crystal; space group; system; method; remark; result
MoCr4; I4/m; (100) surface, 9.7 Å film; HSE06; -; electronic density of states near the Fermi level (within about 0.2 eV) 0.537 states/eV per atom
monoclinic Y₆SnAs₃S₂; C2/m; -; r²SCAN; -; "lightness (L*) 61; CIE 1976 a* coordinate 1; b* value -5; CIELAB chroma 5"
monoclinic SrTeSe₂; Pm; tellurium monovacancy (VTe), Wyckoff site 1b, x = 0.33, y = 0.5, z = 0.87, growth conditions minimizing the defect formation energy; r²SCAN+rVV10 with HSE06 band edges; further charges may be stable; formation energy at the VBM for charge state -2 1.84 eV
tetragonal NbV₂O₃; P4/mmm; -; r²SCAN; -; bulk elastic modulus 226 GPa
tetragonal Sn₆Si₃C; I4̄m2; external pressure of 4 GPa; SG4; -; electronic density of states near the Fermi level (within about 0.2 eV) 0.207 states/eV per atom
hexagonal HfZrBiSb; P6̄m2; -; r²SCAN+rVV10; -; "reflectance (λ = 450 nm) 46 %; reflectance (λ = 550 nm) 45 %; reflectance (λ = 633 nm) 48 %; reflectance (λ = 650 nm) 49 %"
Cu₂Zn₀.₇₅Fe₀.₂₅SnS₄; I4̄2m; random-alloy phase; r²SCAN; -; "enthalpy of mixing -0.3 meV per atom; solid-solution interaction parameter W -0.013 eV per shared site; net spin moment ms 0.00 Bohr magnetons per atom; density 4.59 g/cm3; relative volume of mixing ΔV_mix/V_Vegard 0.0 %"
orthorhombic La₄GeSiSe₂; Imma; -; r²SCAN+rVV10; -; "interband part of Im ε(ω) at a photon energy of 0.5 eV 23; interband part of Im ε(ω) at a photon energy of 0.75 eV 16; interband part of Im ε(ω) at a photon energy of 1 eV 14; interband part of Im ε(ω) at a photon energy of 1.25 eV 12; interband part of Im ε(ω) at a photon energy of 1.5 eV 12; interband part of Im ε(ω) at a photon energy of 2 eV 7.6"
orthorhombic BaLaAu₃; Cmcm; -; r²SCAN; -; "C11 68.9 GPa; C12 32.4 GPa; C13 48.7 GPa; C22 99.1 GPa; C23 55.7 GPa; C33 84.7 GPa"
triclinic NdCuW₂O₈; P1̄; -; r²SCAN; -; mean atomic volume 13.6 Å^3/atom
Na2InPb; F-43m; -; LDA; -; mean atomic volume 25.2 Å^3/atom
triclinic Ca(OH)Cl·4H₂O; P1̄; -; r²SCAN+rVV10; -; "formation energy relative to the convex hull 0.0 meV per atom; energy of cohesion 3.83 eV atom⁻¹; density 1.89 g/cm3"
orthorhombic GdPS; Pnma; -; HSE06; -; calculated minimum direct band gap 1.07 eV
Rb8WMo8Sb6TeO48; C2; -; r²SCAN; -; mean atomic volume 15.5 Å^3/atom
A-type dysprosium(III) oxide; -; hafnium atom occupying a dysprosium lattice site (HfDy), under the most favorable growth conditions for the defect; r²SCAN with HSE06 band edges; -; E_form (EF at midgap) -0.79 eV
monoclinic Bi₂FeGaO₆; P2₁/c; -; r²SCAN+U; -; "mean-field estimate of the ordering temperature 34 K; Curie–Weiss θ -93 K; magnon bandwidth 6.7 meV; maximum magnon velocity 4.0 km s⁻¹"